Computed values

Calculations on Ni2Al2Se5 in P-3m1, #164 with r2SCAN+rVV10 yield an electron effective mass in the ab plane of 1.2 m₀ and an electron m* (∥ c) of 35 m₀. With r2SCAN+U+rVV10, we obtain for TlCo2SbCl8 in C2/m, #12 an electron effective mass along b of 6.8 m₀, an effective mass of electrons at an angle of 9° to the crystallographic c axis of 11 m₀ and a me* at 9° from the (100) plane normal of 32 m₀.